RbCu2Sc3Te6 [C2/m] | r2SCAN+rVV10 | conduction-band density-of-states effective mass: 1.6 m₀ | effective density of states in the conduction band at 300 K: 5e+19 per cm³ | splitting between the lowest and second-lowest conduction bands: 0.44 eV | effective hole mass: 0.27 m₀ | hole density-of-states effective mass: 0.37 m₀ | hole effective density of states (Nv) at 300 K: 5.7e+18 per cm³
MnBaH$_{9}$ [P6$_{3}$/mmc, hexagonal] | r²SCAN | conduction-band density-of-states effective mass: 1.6 m₀ | effective density of states in the conduction band at 300 K: 5.1e+19 per cm³ | splitting between the lowest and second-lowest conduction bands: 0.96 eV | effective hole mass: 7.6 m₀ | hole density-of-states effective mass: 20 m₀ | hole effective density of states (Nv) at 300 K: 2.2e+21 per cm³
Cd$_{3}$Cs$_{2}$Br$_{8}$ [C2/m, monoclinic] | r2SCAN+rVV10 | conduction-band density-of-states effective mass: 0.40 m₀ | effective density of states in the conduction band at 300 K: 6.4e+18 per cm³ | splitting between the lowest and second-lowest conduction bands: 0.94 eV | effective hole mass: 7.2 m₀ | hole density-of-states effective mass: 11 m₀ | hole effective density of states (Nv) at 300 K: 9e+20 per cm³
Ca5Sb3F [I4/mcm] | r2SCAN+rVV10 | conduction-band density-of-states effective mass: 1.3 m₀ | effective density of states in the conduction band at 300 K: 3.8e+19 per cm³ | splitting between the lowest and second-lowest conduction bands: 0.32 eV | effective hole mass: 0.36 m₀ | hole density-of-states effective mass: 0.70 m₀ | hole effective density of states (Nv) at 300 K: 1.5e+19 per cm³
LaCaRbBr$_{6}$ [P$\bar{3}$1c, trigonal] | r2SCAN+rVV10 | conduction-band density-of-states effective mass: 44 m₀ | effective density of states in the conduction band at 300 K: 7.3e+21 per cm³ | splitting between the lowest and second-lowest conduction bands: 0.00 eV | effective hole mass: 4.9 m₀ | hole density-of-states effective mass: 11 m₀ | hole effective density of states (Nv) at 300 K: 9.2e+20 per cm³
CmI$_{2}$Br [C2/m, monoclinic] | r2SCAN+rVV10 | conduction-band density-of-states effective mass: 20 m₀ | effective density of states in the conduction band at 300 K: 2.3e+21 per cm³ | E(next same-spin CB) − E(lowest CB): 0.02 eV | effective hole mass: 1.3 m₀ | m$_{h}$* (∥ layers): 1.7 m₀ | hole density-of-states effective mass: 1.5 m₀
Au$_{3}$Rb$_{2}$CsSb$_{2}$ [R$\bar{3}$m, rhombohedral] | r2SCAN+rVV10 | conduction-band density-of-states effective mass: 0.33 m₀ | effective density of states in the conduction band at 300 K: 4.7e+18 per cm³ | splitting between the lowest and second-lowest conduction bands: 0.56 eV | effective hole mass: 0.52 m₀ | hole density-of-states effective mass: 2.4 m₀ | hole effective density of states (Nv) at 300 K: 9.3e+19 per cm³
cubic Pb2ScTaO6 [Fm-3m] | r²SCAN | conduction-band density-of-states effective mass: 0.64 m₀ | effective density of states in the conduction band at 300 K: 1.3e+19 per cm³ | splitting between the lowest and second-lowest conduction bands: 0.76 eV | effective hole mass: 0.64 m₀ | hole density-of-states effective mass: 1.4 m₀ | hole effective density of states (Nv) at 300 K: 4.3e+19 per cm³